First-principles data

According to PBEsol, Br(Se) in AgAlGeSe4 (I-4, tetragonal) (1 in 20) has a M_tot per cell of 1 μB and a maximum atom-resolved spin moment of 0.199 μB.